Simulation summary

## InPO in C2/m
r²SCAN+D3(BJ) results
cell volume: 228.8 Å³
number of atoms in the cell: 12

## trigonal Ag6TiMn2F18 in P-3m1
PBE+U results
cell volume: 413.1 Å³
number of formula units Z: 1

## Y4Lu2WO12 in P-1
PBEsol results
cell volume: 248.3 Å³
number of atoms in the cell: 19

## hexagonal CrWB4 in P-6m2
PBE results
cell volume: 102.8 Å³
number of formula units Z: 2

## InCuSc2O4 in P-6m2
MACE-MPA-0 (machine-learned potential) results
cell volume: 110.6 Å³
number of formula units Z: 1

## Sn2OFBr in Cmme
r²SCAN+D3(BJ)-ATM results
cell volume (20 atoms): 402.9 Å³

## Sr2Au3AlGe4 in P-4m2
PBEsol results
cell volume: 207.9 Å³
number of atoms in the cell: 10

## 1T-SnSe2
r²SCAN+rVV10 results
cell volume: 78.99 Å³
number of formula units Z: 1

## cubic RhAsS in P2_13
PET-OMAD-S+D3(BJ) (machine-learned potential) results
cell volume: 185.8 Å³
number of formula units Z: 4

## alpha-GeTe in R3m
PET-OMAD-S (machine-learned potential) results
cell volume (hexagonal axes, 6 atoms): 156.6 Å³

## orthorhombic SnO in Pmn2_1
r²SCAN+rVV10 results
cell volume (Z = 2): 75.56 Å³

## tetragonal Ti4CoCu in P4/mmm
MACE-MPA-0 (machine-learned potential) results
cell volume: 89.83 Å³
number of atoms in the cell: 6

## tetragonal Zr5Fe4Rh in P4/mmm
SevenNet-l3i5 (machine-learned potential) results
cell volume: 164.0 Å³
number of atoms in the cell: 10

## tetragonal Co8Ni3Cu3 in P4/mmm
r2SCAN results
cell volume (14 atoms): 152.7 Å³

## B2 TiRu in Pm-3m
PBEsol results
cell volume (Z = 1): 28.27 Å³
volume per atom: 14.13 Å³

## tetragonal AlMoO(PO4)2 in P4/ncc
r²SCAN+U results
cell volume (52 atoms): 676.5 Å³
volume per atom: 13.01 Å³

## tetragonal CsMnSb in P4/nmm
r2SCAN results
cell volume: 206.5 Å³
number of atoms in the cell: 6
volume per atom: 34.42 Å³

## tetragonal Bi2InO4Cl in P4/mmm
r²SCAN+rVV10 results
cell volume: 127.3 Å³
number of atoms in the cell: 8
volume per atom: 15.91 Å³

## tetragonal La3ZnN in P4/mmm
WC results
cell volume: 117.8 Å³
number of formula units Z: 1

## tetragonal BaSrRuO4 in I4mm
PET-OMat-S (machine-learned potential) results
cell volume (Z = 2): 208.6 Å³

## BaSrAu2 in P4/mmm
AM05 results
cell volume (4 atoms): 114.7 Å³
volume per atom: 28.68 Å³

## ZrVSe4 in Pc
SevenNet-0 (machine-learned potential) results
cell volume (12 atoms): 262.5 Å³

## Ga6AsP5 in R3
MS2 results
cell volume (hexagonal axes, 36 atoms): 758.6 Å³

## hexagonal SrLa2Ge6 in P6/mmm
r2SCAN results
cell volume: 221.0 Å³
number of formula units Z: 1

## tetragonal BaBi2Sb in P4/mmm
r2SCAN results
cell volume: 132.4 Å³
number of formula units Z: 1

## monoclinic Ag6Al5 in Cm
r2SCAN results
cell volume (22 atoms): 362.6 Å³
volume per atom: 16.48 Å³

## ilmenite-type ZnSiO3 in R-3
optB88-vdW results
cell volume (hexagonal axes, 30 atoms): 278.8 Å³

## alpha-Ge
GFN1-xTB (tight binding) results
cell volume: 195.1 Å³
number of atoms in the cell: 8

## TaMoCo4Al2 in P4/mmm
EAM (force field) results
cell volume: 109.6 Å³
number of atoms in the cell: 8

## hexagonal LaNiGe in P6_3/mmc
r2SCAN results
cell volume (6 atoms): 127.5 Å³

## rhombohedral Ni2SnRuO6 in R3
r²SCAN+U+rVV10 results
cell volume (hexagonal axes): 1260 Å³
number of formula units Z: 12

## Li5Cu2Ni3O10 in P-1
r2SCAN results
cell volume (Z = 1): 167.4 Å³
volume per atom: 8.370 Å³